Computed values

r2SCAN+rVV10 gives RbEuHgSe3 [Cmcm, #63] an average volume per atom of 30.1 Å3/atom. DFT (PBEsol) gives neutral V(Y) in YPt2Zn [P4/mmm, #123] (simulation box of 32 atoms) a density of states within about 0.4 eV of the Fermi energy of 0.311 states/eV per atom. r2SCAN with HSE06 band edges predicts that F(O) in Cs3LiTi7O16 [P1, #1] (on the 1a site, fractional coordinates 0.15, 0.44, 0.23) (remark: further charges may be stable; Its formation energy is below zero at every Fermi level, so either the crystal takes up this defect in bulk, or a competing phase that would limit it isn't listed) has a (1+/0) defect level above the top of the valence band of 3.68 eV and a (1+/0) defect level below the bottom of the conduction band of 0.88 eV. DFT (r2SCAN) gives Ca2IrPt3Ge4 [P-4m2, #115] a N(EF) including spin-orbit coupling of 0.32 per eV per atom. DFT (r2SCAN) gives Sr2PdAu4Ge3 [P-4m2, #115] a formation energy from the elements of -0.51 eV per atom. DFT (r2SCAN) gives NbIrB3 [Cmcm] a reflectivity at 450 nm of 56 %, a reflectivity at 550 nm of 51 %, a reflectivity at 633 nm of 53 % and a reflectivity at 650 nm of 54 %. PBEsol+DMFT gives Sr2CoO2ClI [I4mm, #107] a maximum PM-phase persistent d-shell moment of 2.866 μ_B and a largest instantaneous d-shell moment m_inst of 2.895 μ_B. r2SCAN+rVV10 gives 2H-tungsten disulfide (300 K) a median phonon MFP for thermal transport of 370 nm, a thermal-conductivity-weighted median phonon group velocity of 2.9 km/s and a median relaxation time τ of the heat carriers of 73 ps. r2SCAN+rVV10 predicts that alpha-uranyl hydroxide has an O–H nearest-neighbor distance of 0.98 Å and a U–O nearest-neighbor distance of 1.79 Å. r2SCAN + SOC predicts that V4OF11 [P1, #1] has a spin magnetization of 0.41 T. DFT (r2SCAN) gives CaCu2Al2 [P4/nmm] a DOS at the Fermi level of 0.45 per eV per atom. GW (G0W0 from r2SCAN) predicts that LuTe2 [C2/m, #12] has a theoretical band gap of 1.68 eV. DFT (r2SCAN) gives NbV4N2 [C2/m] a formation energy from the elements of -0.85 eV per atom. DFT (r2SCAN) predicts that U4RhGa12 [Im-3m, #229] has a N(EF) including spin-orbit coupling of 0.33 per eV per atom. DFT (r2SCAN) gives Sc3Ti3Ru2Al4 [I4/mmm, #139] (shear strain of +4.5% between the [100] and [001] directions) a ⟨dNN⟩ of 2.690 Å, a shortest Sc nearest-neighbour distance of 2.661 Å and a d_max from Sc to its first coordination shell of 3.429 Å. r2SCAN+rVV10 gives Rb3U3ZrS8 [R-3m, #166] an average volume per atom of 28.7 Å3/atom. DFT (r2SCAN) predicts that Ba4InBi [C2/c, #15] has a Ba–In nearest-neighbor distance of 3.57 Å and a Ba–Bi nearest-neighbor distance of 3.71 Å. hybrid DFT (HSE06) predicts that ordered Mg0.5Cd0.5Se0.5S0.5 [Pmn21, #31] has a theoretical smallest valence-to-conduction band separation at the same k-point of 2.41 eV, a theoretical Eg^SOC of 2.37 eV, a density of 4.00 g/cm³ and a formation energy with respect to competing phases of 41 meV/atom. DFT (PBEsol) gives Mg3Ge2 [P4/mbm, #127] a density of states within about 0.4 eV of the Fermi energy of 0.298 states/eV per atom. DFT (PBEsol) predicts that Sc2HfInC [P4/mmm, #123] has a minimum optical phonon frequency ω_min at the Γ point (imaginary modes negative) of 123.4 cm⁻¹. DFT (r2SCAN) gives RuAu2Zn5 [I4/mmm] a Ru–Zn nearest-neighbor distance of 2.64 Å, a minimum Zn–Zn interatomic distance of 2.64 Å and an Au–Zn nearest-neighbor distance of 2.66 Å. DFT (r2SCAN) gives the CdBeS2(102) surface [I-42d, #122] (S termination above Cd2Be2S2) a tensile surface stress τ averaged over in-plane directions of 0.1 N/m. DFT (r2SCAN) gives RuTi3Al4 [P4/mmm, #123] a C33 of 157.9 GPa, a C44 of 121.5 GPa, a VRH Poisson's ratio of 0.304, a speed of sound (longitudinal, polycrystalline) of 6.847 km/s, an isotropic aggregate VS of 3.632 km/s and a θD^el of 486.1 K. r2SCAN+U predicts that murdochite-type Ni6MnO8 (remark: the magnetic order is undecided) has a maximum on-site magnetic moment of 2.67 μ_B, a saturation magnetisation μ_0M_s of 0.24 T and an energy change from FM to the most stable non-FM ordering of -93 meV per magnetic atom.